Compound; Symmetry; System; Method; Remark; Result
Sc2GeTe4; C2/m, #12; free carriers (electrons); HSE06 with spin–orbit coupling; -; "thermoelectric power (TEP) at 600 K with doping of 1e+18 per cubic centimetre -588 μV K⁻¹; thermoelectric power (TEP) at 600 K with doping of 1e+19 per cubic centimetre -401 μV K⁻¹; thermoelectric power (TEP) at 600 K with doping of 1e+20 per cubic centimetre -216 μV K⁻¹; thermoelectric power (TEP) at 600 K with doping of 1e+21 per cubic centimetre -64 μV K⁻¹"
Lu3BC3; Cmcm; electrons; r2SCAN with spin–orbit coupling; The undoped crystal's own electrons and holes change the coefficient by 10 μV/K or more up to 10²¹ per cm³ at 300 K, up to 10²¹ at 600 K and up to 10²¹ at 900 K, and the second set's often at heavier doping and lower temperature too. Those values hang on the overlap, and on giving electrons and holes the same relaxation time. r2SCAN can close a real gap; "thermoelectric power (TEP) at 600 K with doping of 1e+18 per cubic centimetre -6 μV K⁻¹; thermoelectric power (TEP) at 600 K with doping of 1e+20 per cubic centimetre -7 μV K⁻¹"
Hg2MgSe2S; Cmc2_1, #36; p-type carriers; HSE06 with spin–orbit coupling; -; "thermoelectric power (TEP) at 600 K with doping of 1e+18 per cubic centimetre 618 μV K⁻¹; thermoelectric power (TEP) at 600 K with doping of 1e+19 per cubic centimetre 421 μV K⁻¹; thermoelectric power (TEP) at 600 K with doping of 1e+20 per cubic centimetre 237 μV K⁻¹; thermoelectric power (TEP) at 600 K with doping of 1e+21 per cubic centimetre 98 μV K⁻¹"
YCuS2; P212121; holes; r2SCAN with spin–orbit coupling; The undoped crystal's own electrons and holes change the coefficient by 10 μV/K or more up to 10¹⁸ per cm³ at 900 K, and the second set's often at heavier doping and lower temperature too. Those values hang on the gap, and on giving electrons and holes the same relaxation time. r2SCAN usually makes a gap too narrow. HSE06 gives these bands a gap of 2.10 eV; "thermoelectric power (TEP) at 600 K with doping of 1e+18 per cubic centimetre 712 μV K⁻¹; thermoelectric power (TEP) at 600 K with doping of 1e+19 per cubic centimetre 514 μV K⁻¹; thermoelectric power (TEP) at 600 K with doping of 1e+20 per cubic centimetre 320 μV K⁻¹; thermoelectric power (TEP) at 600 K with doping of 1e+21 per cubic centimetre 147 μV K⁻¹"
In3AsS3; Cm, #8; p-type carriers; r2SCAN with spin–orbit coupling; The undoped crystal's own electrons and holes change the coefficient by 10 μV/K or more up to 10¹⁹ per cm³ at 900 K, and the second set's often at heavier doping and lower temperature too. Those values hang on the gap, and on giving electrons and holes the same relaxation time. r2SCAN usually makes a gap too narrow. HSE06 gives these bands a gap of 1.25 eV; "thermoelectric power (TEP) at 600 K with doping of 1e+18 per cubic centimetre 649 μV K⁻¹; thermoelectric power (TEP) at 600 K with doping of 1e+19 per cubic centimetre 454 μV K⁻¹; thermoelectric power (TEP) at 600 K with doping of 1e+20 per cubic centimetre 256 μV K⁻¹; thermoelectric power (TEP) at 600 K with doping of 1e+21 per cubic centimetre 63 μV K⁻¹"
perovskite NiLiH3; -; free carriers (electrons); HSE06 with spin–orbit coupling; -; "thermoelectric power (TEP) at 600 K with doping of 1e+18 per cubic centimetre -3 μV K⁻¹; thermoelectric power (TEP) at 600 K with doping of 1e+19 per cubic centimetre -3 μV K⁻¹; thermoelectric power (TEP) at 600 K with doping of 1e+20 per cubic centimetre -3 μV K⁻¹; thermoelectric power (TEP) at 600 K with doping of 1e+21 per cubic centimetre -2 μV K⁻¹"
Y2TeO6; P2_12_12_1, #19; p-type carriers; HSE06 with spin–orbit coupling; The holes are so heavy that they may hop rather than move in bands, which the calculation assumes; "thermoelectric power (TEP) at 600 K with doping of 1e+18 per cubic centimetre 840 μV K⁻¹; thermoelectric power (TEP) at 600 K with doping of 1e+19 per cubic centimetre 642 μV K⁻¹; thermoelectric power (TEP) at 600 K with doping of 1e+20 per cubic centimetre 443 μV K⁻¹; thermoelectric power (TEP) at 600 K with doping of 1e+21 per cubic centimetre 243 μV K⁻¹"
AgAsSe2; R-3m; electrons; r2SCAN with spin–orbit coupling; The undoped crystal's own electrons and holes change the coefficient by 10 μV/K or more up to 10¹⁹ per cm³ at 300 K, up to 10²⁰ at 600 K and up to 10²⁰ at 900 K, and the second set's often at heavier doping and lower temperature too. Those values hang on the gap, and on giving electrons and holes the same relaxation time. r2SCAN usually makes a gap too narrow. HSE06 gives these bands a gap of 0.36 eV; "thermoelectric power (TEP) at 600 K with doping of 1e+18 per cubic centimetre -23 μV K⁻¹; thermoelectric power (TEP) at 600 K with doping of 1e+19 per cubic centimetre -53 μV K⁻¹; thermoelectric power (TEP) at 600 K with doping of 1e+20 per cubic centimetre -170 μV K⁻¹; thermoelectric power (TEP) at 600 K with doping of 1e+21 per cubic centimetre -76 μV K⁻¹"
HfMgF6; Fm-3m, #225; free carriers (electrons); r2SCAN with spin–orbit coupling; The electrons are so heavy that they may hop rather than move in bands, which the calculation assumes; "thermoelectric power (TEP) at 600 K with doping of 1e+18 per cubic centimetre -886 μV K⁻¹; thermoelectric power (TEP) at 600 K with doping of 1e+19 per cubic centimetre -688 μV K⁻¹; thermoelectric power (TEP) at 600 K with doping of 1e+20 per cubic centimetre -490 μV K⁻¹; thermoelectric power (TEP) at 600 K with doping of 1e+21 per cubic centimetre -291 μV K⁻¹"
niobium tetratelluride (NbTe4); P4/mcc, #124; free carriers (electrons); HSE06 with spin–orbit coupling; -; "thermoelectric power (TEP) at 600 K with doping of 1e+18 per cubic centimetre -11 μV K⁻¹; thermoelectric power (TEP) at 600 K with doping of 1e+19 per cubic centimetre -11 μV K⁻¹; thermoelectric power (TEP) at 600 K with doping of 1e+20 per cubic centimetre -11 μV K⁻¹; thermoelectric power (TEP) at 600 K with doping of 1e+21 per cubic centimetre -6 μV K⁻¹"
germanium(II) sulfide (GeS); P4/nmm, #129; free carriers (electrons); r2SCAN with spin–orbit coupling; The undoped crystal's own electrons and holes change the coefficient by 10 μV/K or more up to 10¹⁹ per cm³ at 900 K, and the second set's often at heavier doping and lower temperature too. Those values hang on the gap, and on giving electrons and holes the same relaxation time. r2SCAN usually makes a gap too narrow. HSE06 gives these bands a gap of 1.13 eV; "thermoelectric power (TEP) at 600 K with doping of 1e+18 per cubic centimetre -680 μV K⁻¹; thermoelectric power (TEP) at 600 K with doping of 1e+19 per cubic centimetre -484 μV K⁻¹; thermoelectric power (TEP) at 600 K with doping of 1e+20 per cubic centimetre -299 μV K⁻¹; thermoelectric power (TEP) at 600 K with doping of 1e+21 per cubic centimetre -136 μV K⁻¹"
alpha-lanthanum disulphide; -; p-type carriers; HSE06 with spin–orbit coupling; -; "thermoelectric power (TEP) at 600 K with doping of 1e+18 per cubic centimetre 655 μV K⁻¹; thermoelectric power (TEP) at 600 K with doping of 1e+19 per cubic centimetre 457 μV K⁻¹; thermoelectric power (TEP) at 600 K with doping of 1e+20 per cubic centimetre 260 μV K⁻¹; thermoelectric power (TEP) at 600 K with doping of 1e+21 per cubic centimetre 74 μV K⁻¹"
Bi3LuO6; R-3, #148; free carriers (electrons); r2SCAN with spin–orbit coupling; -; "thermoelectric power (TEP) at 600 K with doping of 1e+18 per cubic centimetre -702 μV K⁻¹; thermoelectric power (TEP) at 600 K with doping of 1e+19 per cubic centimetre -504 μV K⁻¹; thermoelectric power (TEP) at 600 K with doping of 1e+20 per cubic centimetre -307 μV K⁻¹; thermoelectric power (TEP) at 600 K with doping of 1e+21 per cubic centimetre -117 μV K⁻¹"
In2Ag2Se3S; C2, #5; p-type carriers; r2SCAN with spin–orbit coupling; The undoped crystal's own electrons and holes change the coefficient by 10 μV/K or more up to 10¹⁸ per cm³ at 600 K and up to 10¹⁹ at 900 K, and the second set's often at heavier doping and lower temperature too. Those values, of which some even have their sign reversed, hang on the gap, and on giving electrons and holes the same relaxation time. r2SCAN usually makes a gap too narrow. HSE06 gives these bands a gap of 1.15 eV; "thermoelectric power (TEP) at 600 K with doping of 1e+18 per cubic centimetre 594 μV K⁻¹; thermoelectric power (TEP) at 600 K with doping of 1e+19 per cubic centimetre 412 μV K⁻¹; thermoelectric power (TEP) at 600 K with doping of 1e+20 per cubic centimetre 237 μV K⁻¹; thermoelectric power (TEP) at 600 K with doping of 1e+21 per cubic centimetre 114 μV K⁻¹"
magnesium scandium sulfide thiospinel; -; free carriers (electrons); HSE06 with spin–orbit coupling; -; "thermoelectric power (TEP) at 600 K with doping of 1e+18 per cubic centimetre -538 μV K⁻¹; thermoelectric power (TEP) at 600 K with doping of 1e+19 per cubic centimetre -344 μV K⁻¹; thermoelectric power (TEP) at 600 K with doping of 1e+20 per cubic centimetre -183 μV K⁻¹; thermoelectric power (TEP) at 600 K with doping of 1e+21 per cubic centimetre -87 μV K⁻¹"
zinc tetraphosphide (ZnP4); P4_12_12, #92; p-type carriers; HSE06 with spin–orbit coupling; -; "thermoelectric power (TEP) at 600 K with doping of 1e+18 per cubic centimetre 766 μV K⁻¹; thermoelectric power (TEP) at 600 K with doping of 1e+19 per cubic centimetre 567 μV K⁻¹; thermoelectric power (TEP) at 600 K with doping of 1e+20 per cubic centimetre 368 μV K⁻¹; thermoelectric power (TEP) at 600 K with doping of 1e+21 per cubic centimetre 168 μV K⁻¹"
CaGeF6; Fm-3m, #225; p-type carriers; r2SCAN with spin–orbit coupling; The holes are so heavy that they may hop rather than move in bands, which the calculation assumes; "thermoelectric power (TEP) at 600 K with doping of 1e+18 per cubic centimetre 887 μV K⁻¹; thermoelectric power (TEP) at 600 K with doping of 1e+19 per cubic centimetre 688 μV K⁻¹; thermoelectric power (TEP) at 600 K with doping of 1e+20 per cubic centimetre 490 μV K⁻¹; thermoelectric power (TEP) at 600 K with doping of 1e+21 per cubic centimetre 291 μV K⁻¹"
AlGeSe; R-3m, #166; p-type carriers; r2SCAN with spin–orbit coupling; The undoped crystal's own electrons and holes change the coefficient by 10 μV/K or more up to 10¹⁸ per cm³ at 900 K, and the second set's often at heavier doping and lower temperature too. Those values hang on the gap, and on giving electrons and holes the same relaxation time. r2SCAN usually makes a gap too narrow. HSE06 gives these bands a gap of 1.27 eV; "thermoelectric power (TEP) at 600 K with doping of 1e+18 per cubic centimetre 493 μV K⁻¹; thermoelectric power (TEP) at 600 K with doping of 1e+19 per cubic centimetre 298 μV K⁻¹; thermoelectric power (TEP) at 600 K with doping of 1e+20 per cubic centimetre 137 μV K⁻¹; thermoelectric power (TEP) at 600 K with doping of 1e+21 per cubic centimetre 37 μV K⁻¹"
γ-trizinc diphosphate; P2_1/c, #14; p-type carriers; HSE06 with spin–orbit coupling; -; "thermoelectric power (TEP) at 600 K with doping of 1e+18 per cubic centimetre 737 μV K⁻¹; thermoelectric power (TEP) at 600 K with doping of 1e+19 per cubic centimetre 539 μV K⁻¹; thermoelectric power (TEP) at 600 K with doping of 1e+20 per cubic centimetre 342 μV K⁻¹; thermoelectric power (TEP) at 600 K with doping of 1e+21 per cubic centimetre 158 μV K⁻¹"
MoZnMg2O6; R3, #146; p-type carriers; r2SCAN with spin–orbit coupling; -; "thermoelectric power (TEP) at 600 K with doping of 1e+18 per cubic centimetre 764 μV K⁻¹; thermoelectric power (TEP) at 600 K with doping of 1e+19 per cubic centimetre 566 μV K⁻¹; thermoelectric power (TEP) at 600 K with doping of 1e+20 per cubic centimetre 369 μV K⁻¹; thermoelectric power (TEP) at 600 K with doping of 1e+21 per cubic centimetre 178 μV K⁻¹"
Ba2PN3; P-1, #2; free carriers (electrons); HSE06 with spin–orbit coupling; -; "thermoelectric power (TEP) at 600 K with doping of 1e+18 per cubic centimetre -634 μV K⁻¹; thermoelectric power (TEP) at 600 K with doping of 1e+19 per cubic centimetre -436 μV K⁻¹; thermoelectric power (TEP) at 600 K with doping of 1e+20 per cubic centimetre -246 μV K⁻¹; thermoelectric power (TEP) at 600 K with doping of 1e+21 per cubic centimetre -95 μV K⁻¹"
ScZrTaO6; P42nm; electrons; r2SCAN with spin–orbit coupling; -; "thermoelectric power (TEP) at 600 K with doping of 1e+18 per cubic centimetre -776 μV K⁻¹; thermoelectric power (TEP) at 600 K with doping of 1e+19 per cubic centimetre -578 μV K⁻¹; thermoelectric power (TEP) at 600 K with doping of 1e+20 per cubic centimetre -380 μV K⁻¹; thermoelectric power (TEP) at 600 K with doping of 1e+21 per cubic centimetre -187 μV K⁻¹"
hafnium titanate (HfTiO4); I-4m2, #119; free carriers (electrons); r2SCAN with spin–orbit coupling; -; "thermoelectric power (TEP) at 600 K with doping of 1e+18 per cubic centimetre -645 μV K⁻¹; thermoelectric power (TEP) at 600 K with doping of 1e+19 per cubic centimetre -446 μV K⁻¹; thermoelectric power (TEP) at 600 K with doping of 1e+20 per cubic centimetre -251 μV K⁻¹; thermoelectric power (TEP) at 600 K with doping of 1e+21 per cubic centimetre -73 μV K⁻¹"
GaAl2P3O12; C2, #5; p-type carriers; r2SCAN with spin–orbit coupling; The holes are so heavy that they may hop rather than move in bands, which the calculation assumes; "thermoelectric power (TEP) at 600 K with doping of 1e+18 per cubic centimetre 841 μV K⁻¹; thermoelectric power (TEP) at 600 K with doping of 1e+19 per cubic centimetre 642 μV K⁻¹; thermoelectric power (TEP) at 600 K with doping of 1e+20 per cubic centimetre 444 μV K⁻¹; thermoelectric power (TEP) at 600 K with doping of 1e+21 per cubic centimetre 246 μV K⁻¹"